DFT results

LiBrF2 (C2)
functional: DFT-r2SCAN
formation energy: -1.79 eV atom⁻¹

NaBa2OsO6 (Fm-3m)
functional: DFT-HSE06
formation energy: -1.95 eV atom⁻¹